When tetragonal Co8Ni (I4/mmm) is calculated with MACE-MPA-0 (machine-learned potential), the heat of formation is 0.01 eV atom⁻¹.

When Cs2TiF2I4 (C2/m) is calculated with LDA, the heat of formation is -2.14 eV atom⁻¹.

We ran r²SCAN on hexagonal CoNbY (P-62m) and found that its heat of formation is 0.06 eV atom⁻¹.

When ScHf6N8 (Fm-3m) is calculated with r²SCAN, the heat of formation is -1.93 eV atom⁻¹.

When orthorhombic CHf4N (Cmmm) is calculated with PET-OMAD-S (machine-learned potential), the heat of formation is -1.04 eV atom⁻¹.

When trigonal PRbS2Sc2 (P-3m1) is calculated with r²SCAN+rVV10, the heat of formation is -1.91 eV atom⁻¹.

When monoclinic (C4H3O2N2F)(C2H3OF3) (P21) is calculated with r²SCAN+rVV10, the heat of formation is -0.83 eV atom⁻¹.

We ran r²SCAN on hexagonal AgScSi (P-6m2) and found that its heat of formation is -0.45 eV atom⁻¹.

We ran r²SCAN on monoclinic GaPt2Sr2 (C2/c) and found that its heat of formation is -0.95 eV atom⁻¹.

We ran r²SCAN on orthorhombic Ba3Ge4Zn4 (Immm) and found that its heat of formation is -0.52 eV atom⁻¹.

In the lab, Al2O5Ti (rhomb, Cmcm) shows a formation enthalpy of -2607.1 kJ/mol, or -3.3776 eV/atom (298 K). When monoclinic Al2O5Ti (Cc) is calculated with HSE06, the heat of formation is -3.15 eV atom⁻¹.

When Cu2SnSiSe4 (P3121) is calculated with r²SCANh, the heat of formation is -0.38 eV atom⁻¹.

When tetragonal Cu4LaSb3 (P4/mmm) is calculated with r²SCAN, the heat of formation is -0.29 eV atom⁻¹.

We ran r²SCAN on tetragonal GePSr4 (P4/mmm) and found that its heat of formation is -0.83 eV atom⁻¹.

We ran r²SCAN on Ni2Cu3Zn4 (C2/m) and found that its heat of formation is -0.14 eV atom⁻¹.

We ran r²SCAN on triclinic Co3O8P2 (P-1) and found that its heat of formation is -1.87 eV atom⁻¹.

When Mg4Au5Sn (P4/mmm) is calculated with r²SCAN, the heat of formation is -0.48 eV atom⁻¹.

When tetragonal CoO6TaW (P42nm) is calculated with r²SCAN+U, the heat of formation is -2.38 eV atom⁻¹.

When tetragonal Mg3PbSe4 (I-42m) is calculated with PET-OMAD-S (machine-learned potential), the heat of formation is -0.95 eV atom⁻¹.

When BaSr2Ga3Sn3H3 (R3) is calculated with r²SCAN, the heat of formation is -0.58 eV atom⁻¹.

When Sc2TiO5 (C2/m) is calculated with r²SCAN, the heat of formation is -3.60 eV atom⁻¹.

We ran r²SCAN on tetragonal La2Ni3RhSn4 (P-4m2) and found that its heat of formation is -0.63 eV atom⁻¹.

When triclinic F6SrW (P-1) is calculated with r²SCAN+U, the heat of formation is -3.30 eV atom⁻¹.

Experimentally, CaZn2 (Imma) has a formation enthalpy of -22.5 kcal/mol (298 K). We ran OFR2 on CaZn2 (Imma) and found that its heat of formation is -0.30 eV atom⁻¹.